Computed values

At the HSE level, the (H_i–Va_O) defect complex in cubic yttrium sesquioxide (#206) shows a metastable transition level above valence band (+3/+2) of 2.80 eV and a metastable transition level below conduction band (+3/+2) of 2.85 eV.
According to HSE, the (Li_i–In_Ge) defect complex in germanium-I has a binding energy (positive if they attract) (In_Ge(-1) + Li_i(+1) → In_Ge–Li_i(0)) of 0.38 eV.
At the HSE level, PbMg2ZnSeTe3 (#38) shows a lowest optical phonon at the zone centre (negative if imaginary) of 41.02 cm⁻¹.
According to HSE06+D3, CuAlTe2 (copper aluminium ditelluride) (#122) has a formation energy of -0.4 eV/atom.
According to r2SCAN+rVV10, W2Te3Se (#8) has a density of 9.368 g/cm³, a mean distance to the nearest neighbour of 2.628 Å, a lattice constant a of 28.71 Å, a lattice constant b of 3.477 Å, a lattice constant c of 6.018 Å and a β of the conventional cell of 101.8 °.
At the r²SCAN level, the Nb 3d core level of TiNb3O6 (R-3) (reference: niobium, in space group 229) shows a binding energy from the valence band top of 204.05 eV, a binding energy shift of 1.75 eV, an initial state part of the shift of 1.12 eV and a screening part of the shift of 0.63 eV.
According to HSE06 + spin-orbit coupling, holes in Ba2CaMgAl2F14 (C2/c) (remark: The holes are so heavy that they may hop rather than move in bands, which the calculation assumes) has a Seebeck coefficient at 300 K (doping 1e+18 per cm³) of 764 μV/K, a Seebeck coefficient at 300 K (doping 1e+19 per cm³) of 566 μV/K, a Seebeck coefficient at 300 K (doping 1e+20 per cm³) of 368 μV/K and a Seebeck coefficient at 300 K (doping 1e+21 per cm³) of 176 μV/K.
According to r²SCAN, HfTi2C (Cmmm) (remark: metallic, and in good metals electrons carry most of the heat) has an electronic thermal conductivity by Wiedemann Franz at 300 K (PBEsol) of 25 W/(m K), a bulk over shear modulus of 1.83, a longitudinal sound speed of 5.63 km/s, a transverse sound speed of 3.17 km/s, a mean sound speed of 3.52 km/s, a Debye temperature of 420 K and a minimum lattice thermal conductivity of 1.1 W/(m K).